Computed values

benitoite-type BaSi4O9, Si vacancy (V(Si)), site 6k at 0.45 0.03 0.25
functional: r²SCAN with HSE06 band edges
number of unpaired electrons in the +2 charge state: 0.00
number of unpaired electrons in the +1 charge state: 1
number of unpaired electrons in the 0 charge state: 2
number of unpaired electrons in the -1 charge state: 1
number of unpaired electrons in the -2 charge state: 0.00
number of unpaired electrons in the -4 charge state: 0.00

ordered MgSe0.8S0.2 [Immm], Mg self-interstitial (Mg(i))
functional: r²SCAN with HSE06 band edges
remark: further charges may be stable
number of unpaired electrons in the +2 charge state: 0.00
number of unpaired electrons in the +1 charge state: 1

cubic perovskite strontium metasilicate, Li replacing Sr (Li(Sr))
functional: r²SCAN with HSE06 band edges
remark: further charges may be stable
number of unpaired electrons in the 0 charge state: 1
number of unpaired electrons in the -1 charge state: 0.00

Be2TeSe [I-42d], F on Te's site
functional: r²SCAN with HSE06 band edges
number of unpaired electrons in the +1 charge state: 0.00
number of unpaired electrons in the 0 charge state: 1
number of unpaired electrons in the -1 charge state: 0.00

low-temperature La2WO6, Nb replacing W (Nb(W)), site 4a at 0.05 0.73 0.82
functional: r²SCAN with HSE06 band edges
number of unpaired electrons in the +3 charge state: 0.00
number of unpaired electrons in the +2 charge state: 1
number of unpaired electrons in the +1 charge state: 0.00
number of unpaired electrons in the -1 charge state: 0.00

Ag2BeSiS4 [I-4], Be-on-Si antisite (Be(Si))
functional: r²SCAN with HSE06 band edges
remark: further charges may be stable
number of unpaired electrons in the +1 charge state: 1
number of unpaired electrons in the -1 charge state: 1
number of unpaired electrons in the -2 charge state: 0.00

hexagonal yttrium oxysulfide [P-3m1], Y self-interstitial (Y(i))
functional: r²SCAN with HSE06 band edges
number of unpaired electrons in the +3 charge state: 0.00
number of unpaired electrons in the +2 charge state: 1
number of unpaired electrons in the +1 charge state: 2
number of unpaired electrons in the 0 charge state: 1
number of unpaired electrons in the -1 charge state: 0.00

rutile germanium dioxide, Ga replacing Ge (Ga(Ge))
functional: r²SCAN with HSE06 band edges
remark: further charges may be stable
number of unpaired electrons in the 0 charge state: 1
number of unpaired electrons in the -1 charge state: 0.00

ordered GaAs0.75P0.25 [P-43m], P-on-Ga antisite (P(Ga))
functional: r²SCAN with HSE06 band edges
number of unpaired electrons in the +2 charge state: 0.00
number of unpaired electrons in the +1 charge state: 1
number of unpaired electrons in the 0 charge state: 0.00
number of unpaired electrons in the -1 charge state: 1

Li2Mg2(SO4)3 [Pbcn], O vacancy (V(O)), site 8d at 0.18 0.17 0.74
functional: r²SCAN with HSE06 band edges
remark: further charges may be stable
number of unpaired electrons in the +2 charge state: 0.00
number of unpaired electrons in the +1 charge state: 1
number of unpaired electrons in the 0 charge state: 0.00

brannerite cadmium metavanadate, Cd self-interstitial (Cd(i))
functional: r²SCAN with HSE06 band edges
remark: further charges may be stable
number of unpaired electrons in the +2 charge state: 0.00
number of unpaired electrons in the +1 charge state: 1
number of unpaired electrons in the 0 charge state: 2

silicon-I, substitutional N (N(Si))
functional: r²SCAN with HSE06 band edges
remark: further charges may be stable
number of unpaired electrons in the 0 charge state: 1
number of unpaired electrons in the -1 charge state: 0.00

stannite copper zinc germanium sulfide, Mn replacing Zn (Mn(Zn))
functional: r²SCAN with HSE06 band edges
number of unpaired electrons in the 0 charge state: 5

SrAl4O7 (strontium dialuminate) [C2/c], La replacing Sr (La(Sr))
functional: r²SCAN with HSE06 band edges
remark: further charges may be stable
number of unpaired electrons in the +1 charge state: 0.00
number of unpaired electrons in the 0 charge state: 1

Rb4Th2(P2Se6)3 [P-1], Se vacancy (V(Se)), site 2i at 0.27 0.03 0.98
functional: r²SCAN+rVV10 with HSE06 band edges
remark: further charges may be stable; From another starting structure this defect rearranged the whole cell, so a lower form exists, its energies are upper limits, and its levels may be wrong
number of unpaired electrons in the +1 charge state: 1
number of unpaired electrons in the 0 charge state: 0.00

Ba4AgAuO6 [Cmcm], Au self-interstitial (Au(i))
functional: r²SCAN with HSE06 band edges
remark: further charges may be stable
number of unpaired electrons in the +1 charge state: 0.00
number of unpaired electrons in the 0 charge state: 1
number of unpaired electrons in the -1 charge state: 0.00